Simulation summary

Q: What does r2SCAN give for In₃Ga₂P₂Sb₃ (R3m)?
A: The unit cell volume (hexagonal axes) is 867.7 Å³ and the number of atoms in the cell is 30.

Q: What does PBEsol give for FeSi-type OsSi (P213)?
A: The volume of the conventional unit cell is 106.7 Å³ and the number of formula units Z is 4.

Q: What does r2SCAN give for Hf₃RuN (Cmcm)?
A: The unit cell volume is 323.6 Å³, the number of atoms in the cell is 20 and the volume per atom is 16.18 Å³.

Task: estimate the r2SCAN result for Nb₂PS (P-6m2).
Answer: unit cell volume (Z = 1) 63.24 Å³

Q: What does PET-MAD-S 1.6 (machine-learned potential) give for Sr₂PdAg (Fm-3m)?
A: The volume of the unit cell is 434.9 Å³, the number of atoms in the cell is 16 and the volume per atom is 27.18 Å³.

Task: estimate the PBEsol result for ScGe2SbSe4S (Cm).
Answer: conventional cell volume (18 atoms) 425.8 Å³ and volume per atom 23.66 Å³

Task: estimate the PBEsol result for Ag₄SeF₂ (P2/m).
Answer: cell volume V 125.9 Å³, number of atoms in the cell 7 and volume per atom 17.98 Å³

Q: What does r2SCAN+U give for Ni₃HfO₅ (Cmcm)?
A: The cell volume V (36 atoms) is 352.4 Å³.